First-principles data

Formula & Space group & System & Theory & Remark & Result & measured \\
\hline
Sr₄As₂O & I4/mmm, no. 139 & - & r2SCAN+rVV10 & - & mean Bader effective charge QB of Sr 1.42 e; mean Bader effective charge QB of As -2.08 e; mean Bader effective charge QB of O -1.53 e & - \\
MgGeN2 & R-3m & -3% biaxial strain in the (10-10) plane & DFT-r2SCAN & - & unit cell dimension c 14.42 Å; density 5.786 g/cm3; average nearest-neighbor distance ⟨dNN⟩ 2.023 Å; d_min(Mg–first shell) 2.129 Å; longest center-to-vertex distance in the Mg coordination polyhedron 2.176 Å; (10-10) out-of-plane strain 1.370 % & unstrained MgGeN2 (Pna21): density = 4.41 g/cm³ (X-ray density, X-ray powder diffraction) \\
amorphous Sb47Ge15Te38 & - & - & r2SCAN+rVV10 & a learned potential made the glass; this method failed its lab check; its conductivities tend to be low & κAF at 100 K 0.152 W/m·K; κAF at 150 K 0.158 W/m·K; κAF at 200 K 0.160 W/m·K; κAF at 250 K 0.161 W/m·K; κAF at 400 K 0.162 W/m·K; κAF at 500 K 0.163 W/m·K & - \\
FeCoPt₆ & Fm-3m, no. 225 & 1:1 superlattice & LDA (VWN) & - & total magnetic moment per atom 0.83 Bohr magnetons per atom & - \\